Simulation summary

formula  symmetry  theory  electrons per atom (filled shells, In 5p)  band centre from the Fermi level (filled shells, In 5p) [eV]
Ba3Au3In  C2/m  r2SCAN  2.5  -2.22